DFT results

## gallium phosphide
GGA-PBEsol results
unit cell volume (8 atoms): 160.6 Å³

## In$_6$Al$_3$GaP$_4$As$_6$ (space group Pm)
GGA-PBEsol results
cell volume: 497.5 Å³
number of atoms in the cell: 20

## NaMg$_2$AlS$_4$ (space group I-42m)
PET-MAD-S 1.6 (machine-learned potential) results
unit-cell volume: 364.6 Å³
number of formula units Z: 2

## ScAl$_3$O$_6$ (space group R3)
GGA-PBE results
unit cell volume (hexagonal axes, 30 atoms): 284.3 Å³

## Zr$_6$Cu$_7$Zn$_{16}$ (space group Fm-3m)
r²SCAN results
unit-cell volume: 1726 Å³
number of formula units Z: 4

## Ba$_2$SrFe$_2$PbO$_9$ (space group P-3m1)
GGA-PBEsol results
unit cell volume: 192.1 Å³
number of atoms in the cell: 15

## AuAg$_2$SnBi (space group P3m1)
r²SCAN results
unit cell volume: 121.7 Å³
number of atoms in the cell: 5
volume per atom: 24.34 Å³

## VNbFe$_4$ (space group F-43m)
SevenNet-0 (machine-learned potential) results
volume of the unit cell (24 atoms): 292.4 Å³
volume per atom: 12.19 Å³